Simulation summary

formula & space group & method & remark & total spin moment [μB/formula unit] \\
\hline
Al₃Pu & R-3m & r²SCAN & - & 0.00 \\
Ba2CoTaO6 & P4/mmm & revPBE & another spin order may be lower & 3.18 \\
Heusler InMnNi₂ & - & PBE & - & 4.22 \\
MnSiGe & Fmm2 & HSE12s & another spin order may be lower & 2.63 \\
Nb2Cr4Si5 & Ibam & r²SCAN & - & 0.00 \\
CoFeSi & Pnma & r²SCAN & - & 3.41 \\
C15 Fe₂Zr & - & PBE & - & 3.07 \\
FeRh2Al8 & Immm & PBEsol & not the ground state & 0.97 \\
Sn₂ReMnNd₂ & P-4m2 & PBEsol & doubtful; another spin order may be lower & 4.23 \\
Os₃Co & P6₃/mmc & r²SCAN & - & 0.00 \\
Nb₃N₂ & P6₃/mmc & r²SCAN & - & 0.00 \\
Re₂Gd₂I & P6₃/mmc & r2SCAN+rVV10 & the magnetic order is undecided & 14.48 \\
VReS₄ & P-3m1 & PBE & another spin order may be lower & 0.71 \\
ReWB & Ima2 & r²SCAN & - & 0.00 \\
CuCaSrH₅ & Ama2 & r2SCAN+rVV10 & - & 0.00 \\
orthorhombic GeS₂ & - & r2SCAN+rVV10 & - & 0.00 \\
NiSr₃O₄ & R-3c & r²SCAN & other calculations of this phase find no net moment & 2.0 \\
Eu₃LaPo₄ & Pm-3m & PBEsol & another spin order may be lower & 21.00 \\
InWO & P-1 & r²SCAN & - & 0.00 \\
Cu₃RbCl₄ & I222 & r2SCAN+rVV10 & - & 0.00 \\
TiEuNaO₄ & P4/nmm & r²SCAN & - & 6.00 \\
In₃CuCo₄ & P3m1 & SOGGA11 & another spin order may be lower & 5.52 \\
PbSr₃Te₄ & Pm-3m & r2SCAN+rVV10 & - & 0.00 \\
NiTi13Ge2O32 & Immm & r2SCAN+U & - & 0.00 \\